Simulation summary

Ba4Mg(CN2)4F2 (I-4) / DFT (r2SCAN) / net magnetic moment: 0.00 μB/formula unit
BaSc2O2 (I4/mmm) / r2SCAN+rVV10 / total magnetic moment: 0.00 μB/formula unit
alpha-carbon tetrafluoride (C2/c) / optB86b-vdW / magnetic moment: 0.00 μB per formula unit
SrPtO3 (R-3) / DFT (r2SCAN) / total magnetic moment: 0.00 μB/formula unit
magnesium boron nitride (P4/mmm) / DFT (r2SCAN) / total spin moment: 0.00 μB per formula unit
Nb4VIr5 (P4/mmm) / DFT (r2SCAN) / total magnetic moment: 0.00 μB/formula unit
elpasolite Cs2LiLuCl6 / DFT (r2SCAN) / magnetic moment: 0.00 μB per formula unit
NbCoNi2Al4 (P4/mmm) / MS-B86bl (remark: another spin order may be lower) / magnetic moment: 1.31 μB per formula unit